Calculated properties

Calculations on intermetallic ZrRuIrAl (F-43m) with r2SCAN meta-GGA yield an E_hull of 0.0 meV per atom, an energy of cohesion of 6.65 eV atom⁻¹, a density of 11.02 g/cm3 and an E_form (SOC) of -0.962 eV atom⁻¹.
Calculations on the (1 1 0) surface plane of rubidium potassium sodium antimonide (RbKNaSb) (F-43m) (8.6 Å thick) with DFT (PBEsol) yield a calculated electronic band gap of 0.3 eV.
With r2SCAN + spin-orbit coupling, we obtain for intermetallic Li3YBi2 (P-3m1) (remark: The undoped crystal's own electrons and holes change the coefficient by 10 μV/K or more up to 10²⁰ per cm³ at 300 K, up to 10²⁰ at 600 K and up to 10²⁰ at 900 K, and the second set's often at heavier doping and lower temperature too. Those values, of which some even have their sign reversed, hang on the overlap, and on giving electrons and holes the same relaxation time. r2SCAN can close a real gap. HSE06 gives these bands no gap) a thermoelectric power of the undoped crystal at 300 K of -18 μV K⁻¹, a thermoelectric power of the undoped crystal at 600 K of -25 μV K⁻¹ and a thermoelectric power of the undoped crystal at 900 K of -24 μV K⁻¹.
Calculations on radium lanthanum palladium oxide (RaLa2PdO5) (P4/mbm) with r2SCAN meta-GGA yield an E_hull of 0.0 meV per atom, an energy of cohesion of 5.94 eV atom⁻¹, a density of 7.99 g/cm3 and an E_form (SOC) of -2.867 eV atom⁻¹.
Calculations on holes in Ba3La4O9 (R3) with HSE06 + spin-orbit coupling yield a largest ratio of power factor to scattering time at 300 K of 10 ×10¹⁰ W/(m K² s) and a largest ratio of power factor to scattering time at 600 K of 13 ×10¹⁰ W/(m K² s).
With r2SCAN+rVV10, we obtain for AsCl6MgRb (P312) a calculated direct band gap of 3.88 eV.
Calculations on half-Heusler BiNdNi with r2SCAN meta-GGA yield an average volume per atom of 24 A^3/atom.
With r2SCAN meta-GGA, we obtain for ordered Ta0.5Nb0.5O2F (P1) a ΔE_f of -3.2 eV atom⁻¹.